Calculations on Ho on AlN(0001) with r2SCAN with HSE06 band edges (remark: this method failed its lab check; 4f levels left out) yield an electron barrier of 1.47 eV and a hole barrier of 4.14 eV.